First-principles data

formula, space group, theory, result
TmGaS3, "Ama2, No. 40", r2SCAN+rVV10, density 4.52 g/cm³; energy above competing phases 40 meV/atom
Mg14AlSn, "Amm2, No. 38", r2SCAN, permittivity at 633 nm (ε1) -32; permittivity at 633 nm (ε2) 14
SrVHTeO6, "P21/c, No. 14", r2SCAN, bulk modulus 48 GPa
Ir2PdZn4, "I4/mmm, No. 139", r2SCAN, quadrupole coupling size (Zn) 26.5 MHz; highest NQR line (Zn) 7.65 MHz